DFT results

Compound & Symmetry & Functional & Remark & Energy of mixing from CdHg2ZnTe4 and CdHg2ZnS4 in the Amm2 structure [meV/atom] \\
\hline
CdHg$_{2}$ZnTeS$_{3}$ & Amm2 & PBEsol+U & doubtful: it includes the strain energy of another functional's geometry & 10.03 \\